Simulation summary

monoclinic CuGe13Si17P in Pm was studied in r2SCAN, where its nearest neighbours (Cu–P) equals 2.22 Å, its nearest neighbours (Si–P) equals 2.22 Å, its nearest neighbours (Cu–Si) equals 2.27 Å, its nearest neighbours (Ge–P) equals 2.31 Å, its nearest neighbours (Si–Si) equals 2.34 Å and its nearest neighbours (Ge–Si) equals 2.38 Å.
orthorhombic Ni8ZnSi2 in Immm was studied in r2SCAN, where its nearest neighbours (Ni–Si) equals 2.31 Å, its nearest neighbours (Ni–Ni) equals 2.42 Å and its nearest neighbours (Ni–Zn) equals 2.43 Å.
MgAuZn2 in Cmcm was studied in r2SCAN, where its nearest neighbours (Zn–Zn) equals 2.56 Å, its nearest neighbours (Au–Zn) equals 2.63 Å and its nearest neighbours (Mg–Au) equals 2.70 Å.
tetragonal Ru2WAl in P4/mmm was studied in r2SCAN, where its nearest neighbours (Ru–Al) equals 2.59 Å and its nearest neighbours (Ru–W) equals 2.67 Å.
Within r2SCAN, cubic Co4InSe8 in F-43m is found to have a nearest neighbours (Co–Se) of 2.36 Å and a nearest neighbours (In–Se) of 2.54 Å.
monoclinic Li2HgCdF6 in Cm was studied in r2SCAN, where its nearest neighbours (Li–F) equals 1.94 Å, its nearest neighbours (Cd–F) equals 2.14 Å and its nearest neighbours (Hg–F) equals 2.15 Å.
Ra2PrBiO6 in R-3 was studied in r2SCAN, where its nearest neighbours (Bi–O) equals 2.11 Å, its nearest neighbours (Pr–O) equals 2.35 Å and its nearest neighbours (Ra–O) equals 2.90 Å.
tetragonal AgBiCu2F8 in I422 was studied in r2SCAN+U, where its nearest neighbours (Cu–F) equals 1.90 Å, its nearest neighbours (Bi–F) equals 2.36 Å and its nearest neighbours (Ag–F) equals 2.51 Å.
Within r2SCAN, hexagonal LaCo3SiB in P6/mmm is found to have a nearest neighbours (Co–B) of 2.05 Å, a nearest neighbours (Co–Si) of 2.36 Å, a nearest neighbours (La–Co) of 2.97 Å and a nearest neighbours (La–Si) of 3.03 Å.
Within r2SCAN, orthorhombic FeGe (iron monogermanide) in Pnma is found to have a nearest neighbours (Fe–Ge) of 2.38 Å.
monoclinic KTlZnBr4 in P21/m was studied in r2SCAN+rVV10, where its nearest neighbours (Zn–Br) equals 2.38 Å, its nearest neighbours (K–Br) equals 3.24 Å and its nearest neighbours (Tl–Br) equals 3.32 Å.
Sc4Bi2SbAs in P2/m was studied in r2SCAN+rVV10, where its nearest neighbours (Sc–As) equals 2.79 Å, its nearest neighbours (Sc–Sb) equals 2.89 Å and its nearest neighbours (Sc–Bi) equals 2.94 Å.
Within r2SCAN+rVV10, rhombohedral KAg2SbBr6 in R3 is found to have a nearest neighbours (Ag–Br) of 2.76 Å, a nearest neighbours (Sb–Br) of 2.76 Å and a nearest neighbours (K–Br) of 3.18 Å.
rock-salt manganous oxide in Fm-3m was studied in r2SCAN+U, where its nearest neighbours (Mn–O) equals 2.22 Å.
hexagonal AgCuAl2O4 in P-6m2 was studied in r2SCAN, where its nearest neighbours (Cu–O) equals 1.86 Å, its nearest neighbours (Al–O) equals 1.91 Å and its nearest neighbours (Ag–O) equals 2.11 Å.
BaAuGa2 in R-3m was studied in r2SCAN, where its nearest neighbours (Au–Ga) equals 2.65 Å and its nearest neighbours (Ba–Ga) equals 3.43 Å.
Within r2SCAN+U, monoclinic InNp2F8 in C2/m is found to have a nearest neighbours (Np–F) of 2.32 Å and a nearest neighbours (In–F) of 2.88 Å.
Within r2SCAN, orthorhombic Mn5Ir in Amm2 is found to have a nearest neighbours (Mn–Mn) of 2.56 Å and a nearest neighbours (Mn–Ir) of 2.66 Å.
Within r2SCAN+U, V3O5 in P-1 is found to have a nearest neighbours (V–O) of 1.74 Å.
Within r2SCAN, ScCu3Ge2 in C2/m is found to have a nearest neighbours (Cu–Ge) of 2.40 Å, a nearest neighbours (Cu–Cu) of 2.46 Å and a nearest neighbours (Sc–Cu) of 2.80 Å.
Within r2SCAN, orthorhombic Zr2IrSi2 in Immm is found to have a nearest neighbours (Ir–Si) of 2.39 Å and a nearest neighbours (Zr–Si) of 2.82 Å.
tetragonal BaCeO2Cl in P4mm was studied in r2SCAN+U, where its nearest neighbours (Ce–O) equals 2.31 Å, its nearest neighbours (Ba–O) equals 2.61 Å and its nearest neighbours (Ce–Cl) equals 2.95 Å.
rhombohedral MgMn3Cl8 in R-3m was studied in r2SCAN+U+rVV10, where its nearest neighbours (Mg–Cl) equals 2.51 Å and its nearest neighbours (Mn–Cl) equals 2.54 Å.
Within r2SCAN, orthorhombic RbTmBeS3 in Cmcm is found to have a nearest neighbours (Be–S) of 2.08 Å, a nearest neighbours (Tm–S) of 2.66 Å and a nearest neighbours (Rb–S) of 3.38 Å.
hexagonal Ti6RhTe2 in P-62m was studied in r2SCAN, where its nearest neighbours (Ti–Rh) equals 2.51 Å and its nearest neighbours (Ti–Te) equals 2.79 Å.
monoclinic C16H14Cl2Cu2N2O2 in P21/c was studied in r2SCAN+rVV10, where its nearest neighbours (H–C) equals 1.08 Å, its nearest neighbours (C–O) equals 1.23 Å, its nearest neighbours (N–C) equals 1.34 Å, its nearest neighbours (N–Cu) equals 1.96 Å and its nearest neighbours (Cu–Cl) equals 2.31 Å.
tetragonal Cr3FeRh12 in P4/mmm was studied in r2SCAN, where its nearest neighbours (Cr–Rh) equals 2.66 Å, its nearest neighbours (Fe–Rh) equals 2.67 Å and its nearest neighbours (Rh–Rh) equals 2.67 Å.
trigonal AlSiSe3 in P-31m was studied in r2SCAN+rVV10, where its nearest neighbours (Si–Si) equals 2.23 Å, its nearest neighbours (Si–Se) equals 2.28 Å and its nearest neighbours (Al–Se) equals 2.61 Å.
Within r2SCAN, tetragonal Mn2Th3N6 in I4/mmm is found to have a nearest neighbours (Mn–N) of 1.93 Å and a nearest neighbours (Th–N) of 2.33 Å.
tetragonal Tl3Cd2F7 in I4/mmm was studied in r2SCAN, where its nearest neighbours (Cd–F) equals 2.21 Å and its nearest neighbours (Tl–F) equals 2.59 Å.
orthorhombic Ba2MnSe4 in Pnma was studied in r2SCAN+rVV10, where its nearest neighbours (Mn–Se) equals 2.30 Å and its nearest neighbours (Ba–Se) equals 3.23 Å.
Within r2SCAN, orthorhombic YMg14Ga in Amm2 is found to have a nearest neighbours (Mg–Ga) of 3.00 Å, a nearest neighbours (Mg–Mg) of 3.04 Å and a nearest neighbours (Y–Ga) of 3.13 Å.